{"compound": "LaNiP2", "space_group": "I-4m2", "method": "r2SCAN", "mean interband ε2 from 800 to 2500 nm": 19}